- ZrSi2 in Cmcm: r²SCAN Zr-site Vzz -1.16 ×10²¹ V/m², asymmetry parameter of the electric field gradient at Zr 0.39, absolute value of eQV_zz/h at the zirconium nucleus 4.93 MHz, max. NQR freq. (Zr) 1.44 MHz
- LiSrGdSe₃ in C2/m: r2SCAN+rVV10 Li-site Vzz -0.11 ×10²¹ V/m², asymmetry parameter of the electric field gradient at Li 0.36, absolute value of eQV_zz/h at the lithium nucleus 0.107 MHz, max. NQR freq. (Li) 0.054 MHz, Sr-site Vzz 2.94 ×10²¹ V/m², asymmetry parameter of the electric field gradient at Sr 0.21
- Sc10Sn3Bi3 in P-62m: r²SCAN Sn-site Vzz 12.0 ×10²¹ V/m², asymmetry parameter of the electric field gradient at Sn 0.43, Bi-site Vzz 23.9 ×10²¹ V/m², asymmetry parameter of the electric field gradient at Bi 0.25, absolute value of eQV_zz/h at the bismuth nucleus 244 MHz, max. NQR freq. (Bi) 40.4 MHz
- Rb₃Ba₂USe₆ in C2/m: r2SCAN+rVV10 Ba-site Vzz 6.22 ×10²¹ V/m², asymmetry parameter of the electric field gradient at Ba 0.07, absolute value of eQV_zz/h at the barium nucleus 35.5 MHz, max. NQR freq. (Ba) 17.8 MHz
- Sr₅CaZn₄ in P4/mmm: r²SCAN Ca-site Vzz 0.04 ×10²¹ V/m², asymmetry parameter of the electric field gradient at Ca 0.00, absolute value of eQV_zz/h at the calcium nucleus 0.040 MHz, max. NQR freq. (Ca) 0.009 MHz
- La₃CuGa in P2₁/m: r²SCAN Cu-site Vzz 0.71 ×10²¹ V/m², asymmetry parameter of the electric field gradient at Cu 0.85, absolute value of eQV_zz/h at the copper nucleus 3.76 MHz, max. NQR freq. (Cu) 2.09 MHz, Ga-site Vzz -1.44 ×10²¹ V/m², asymmetry parameter of the electric field gradient at Ga 0.62
- UPtGe in Pnma: r²SCAN Ge-site Vzz 3.91 ×10²¹ V/m², absolute value of eQV_zz/h at the germanium nucleus 18.5 MHz, max. NQR freq. (Ge) 3.08 MHz
- Rh₃Zn₂Si in Cmmm: r²SCAN Si-site Vzz -0.42 ×10²¹ V/m², asymmetry parameter of the electric field gradient at Si 0.62